formula; symmetry; system; functional; isomer shift against InSb (Sb) [mm/s]; quadrupole coupling (Sb) [mm/s]
YAu4Sb; F-43m, No. 216; 121Sb Mössbauer spectrum; r2SCAN; -3.71; 0.00